DFT results

- C10H12F4I2N2O2 [P21/c]: r2SCAN+rVV10 size of the N NMR quadrupolar coupling CQ 1.92 MHz, highest-frequency N NQR line 1.71 MHz, main component Vzz of the EFG tensor at I 125 ×10²¹ V/m², quadrupole asymmetry parameter for iodine 0.02, size of the I NMR quadrupolar coupling CQ 2086 MHz, highest-frequency I NQR line 626 MHz
- Hf4ZnGeC2 [P-6m2, No. 187]: r2SCAN size of the Ge NMR quadrupolar coupling CQ 99.7 MHz, highest-frequency Ge NQR line 16.6 MHz, main component Vzz of the EFG tensor at C 0.16 ×10²¹ V/m², quadrupole asymmetry parameter for carbon 0.00
- lithium tetrahydroberyllate [I-42m, No. 121]: r2SCAN size of the Be NMR quadrupolar coupling CQ 0.077 MHz, highest-frequency Be NQR line 0.039 MHz, main component Vzz of the EFG tensor at H 0.84 ×10²¹ V/m², quadrupole asymmetry parameter for hydrogen 0.55, size of the H NMR quadrupolar coupling CQ 0.058 MHz, highest-frequency H NQR line 0.052 MHz
- cobalt nickel germanide Co2NiGe [I4/mmm, No. 139]: r2SCAN size of the Ni NMR quadrupolar coupling CQ 5.16 MHz, highest-frequency Ni NQR line 2.58 MHz, main component Vzz of the EFG tensor at Ge -1.24 ×10²¹ V/m², quadrupole asymmetry parameter for germanium 0.00, size of the Ge NMR quadrupolar coupling CQ 5.89 MHz, highest-frequency Ge NQR line 0.981 MHz
- intermetallic CaCuAg2Al2 [Cmmm, No. 65]: r2SCAN size of the Cu NMR quadrupolar coupling CQ 1.75 MHz, highest-frequency Cu NQR line 0.973 MHz, main component Vzz of the EFG tensor at Ag 6.78 ×10²¹ V/m², quadrupole asymmetry parameter for silver 0.68, main component Vzz of the EFG tensor at Al -2.08 ×10²¹ V/m², quadrupole asymmetry parameter for aluminum 0.69
- intermetallic HfNiAl2 [P4/mmm, No. 123]: r2SCAN size of the Ni NMR quadrupolar coupling CQ 3.18 MHz, highest-frequency Ni NQR line 1.59 MHz, main component Vzz of the EFG tensor at Al -1.23 ×10²¹ V/m², quadrupole asymmetry parameter for aluminum 0.00, size of the Al NMR quadrupolar coupling CQ 4.36 MHz, highest-frequency Al NQR line 1.31 MHz
- niobium cobalt aluminum silicide Nb3CoAl3Si2 [P-62m, No. 189]: r2SCAN size of the Co NMR quadrupolar coupling CQ 28.6 MHz, highest-frequency Co NQR line 6.13 MHz, main component Vzz of the EFG tensor at Al -1.39 ×10²¹ V/m², quadrupole asymmetry parameter for aluminum 0.20, size of the Al NMR quadrupolar coupling CQ 4.94 MHz, highest-frequency Al NQR line 1.47 MHz
- CsRb(SeH)2 [Pm, No. 6]: r2SCAN+rVV10 size of the Rb NMR quadrupolar coupling CQ 4.59 MHz, highest-frequency Rb NQR line 2.30 MHz